Calculated properties

Cu2NbAs2 (P-3m1) | PBEsol | conventional cell volume: 79.40 Å³ | number of formula units Z: 1
CdSr3F8 (C2/m) | PBE+D3 | unit-cell volume (Z = 2): 383.8 Å³
FrCdP (P4/nmm) | PET-MAD-S 1.6+D3(BJ) (machine-learned potential) | volume of the unit cell: 185.3 Å³ | number of formula units Z: 2
Ti3N4 (R-3m) | PET-OMAD-S (machine-learned potential) | volume of the conventional unit cell (hexagonal axes, Z = 3): 204.0 Å³ | volume per atom: 9.714 Å³
BaSO4 (Pnma) | SevenNet-0+D3(BJ) (machine-learned potential) | cell volume (24 atoms): 353.4 Å³ | volume per atom: 14.72 Å³
SnTeHBr (R3m) | HSE06+D3(BJ) | conventional cell volume (hexagonal axes, 12 atoms): 260.7 Å³ | volume per atom: 21.73 Å³
LiTaOsGe (F-43m) | PBEsol | volume of the unit cell (Z = 4): 226.0 Å³
Ir4P4TeSe3 (R3) | HSE06 | unit cell volume (hexagonal axes): 603.9 Å³ | number of formula units Z: 3 | volume per atom: 16.78 Å³